Calculated properties

When Sn$_{4}$O$_{2}$F$_{2}$IBr (Cmm2) is calculated with SevenNet-l3i5+D3(BJ) (machine-learned potential), the incompressibility is 30 GPa.